{"compound": "orthorhombic La2Pt3Ga2", "space_group": "Cmcm", "method": "r²SCAN", "N(EF) [per eV per atom]": 0.44}
{"compound": "hexagonal Mg2Ti3O8", "space_group": "P63mc", "method": "DD-RSH-CAM", "theoretical electronic band gap [eV]": 5.77}